Simulation summary

- orthorhombic SrCoO3 (#20): r2SCAN+U total spin moment 0.00 μB/formula unit